Calculated properties

According to r2SCAN+rVV10, C28H18Cl6Cu2N2O16 (No. 2) has a number of 2p electrons per carbon atom in filled states of 2.4, a C 2p-band center vs. VBM (occupied states) of -5.92 eV, a number of 2p electrons per oxygen atom in filled states of 4.7, an O 2p-band center vs. VBM (occupied states) of -4.56 eV, a number of 3p electrons per chlorine atom in filled states of 5.0 and a Cl 3p-band center vs. VBM (occupied states) of -3.56 eV.

At the r2SCAN+U+rVV10 level, V2AgCsCl8 (No. 147) shows a number of 5p electrons per cesium atom in filled states of 6.0, a Cs 5p-band center vs. VBM (occupied states) of -7.34 eV, a number of 4d electrons per silver atom in filled states of 9.9, an Ag 4d-band center vs. VBM (occupied states) of -2.08 eV, a number of 3d electrons per vanadium atom in filled states of 3.4 and a V 3d-band center vs. VBM (occupied states) of -2.25 eV.

At the DFT-r2SCAN level, Sr3Ge2B6O16 (No. 2) shows a number of 4s electrons per germanium atom in filled states of 0.6, a Ge 4s-band center vs. VBM (occupied states) of -8.04 eV, a number of 4p electrons per germanium atom in filled states of 1.0, a Ge 4p-band center vs. VBM (occupied states) of -4.75 eV, a number of 2p electrons per boron atom in filled states of 1.1 and a B 2p-band center vs. VBM (occupied states) of -5.10 eV.

According to DFT-r2SCAN, cubic Li3Bi (Fm-3m) has a number of 6s electrons per bismuth atom in filled states of 1.7, a Bi 6s-band center vs. VBM (occupied states) of -10.52 eV, a number of 6p electrons per bismuth atom in filled states of 4.8 and a Bi 6p-band center vs. VBM (occupied states) of -2.02 eV.

At the DFT-r2SCAN level, Ce4Co2Sn5 (C2/m) shows a number of 5d electrons per cerium atom in filled states of 2.2, a mean energy of the filled cerium 5d states measured from the Fermi level of -2.08 eV, a number of 4f electrons per cerium atom in filled states of 1.1, a mean energy of the filled cerium 4f states measured from the Fermi level of -0.41 eV, a number of 3d electrons per cobalt atom in filled states of 7.8 and a mean energy of the filled cobalt 3d states measured from the Fermi level of -1.86 eV.

At the DFT-r2SCAN level, BiBaO3 (No. 12) shows a number of 2p electrons per oxygen atom in filled states of 5.1 and a mean energy of the filled oxygen 2p states measured from the Fermi level of -2.73 eV.

At the r2SCAN+rVV10 level, GdAgRb2Cl6 (No. 225) shows a number of 4p electrons per rubidium atom in filled states of 6.0, a Rb 4p-band center vs. VBM (occupied states) of -10.12 eV, a number of 4d electrons per silver atom in filled states of 9.9, an Ag 4d-band center vs. VBM (occupied states) of -1.62 eV, a number of 5d electrons per gadolinium atom in filled states of 1.7 and a number of 4f electrons per gadolinium atom in filled states of 7.1.

At the DFT-r2SCAN level, MgCoCrS4 (Imma) shows a number of 3d electrons per cobalt atom in filled states of 7.6, a Co 3d-band center vs. VBM (occupied states) of -1.37 eV, a number of 3d electrons per chromium atom in filled states of 4.7, a Cr 3d-band center vs. VBM (occupied states) of -1.87 eV, a number of 3p electrons per sulfur atom in filled states of 4.8 and a S 3p-band center vs. VBM (occupied states) of -2.92 eV.